Computed values

With r²SCAN+rVV10 with HSE06 band edges, we obtain for tetragonal Nb4O5(100) on top of cubic CaS(100) (remark: this method failed a lab check: a barrier's change between two metals on one substrate) a barrier height ΦBn of 0.504 eV and a barrier height ΦBp of 2.89 eV.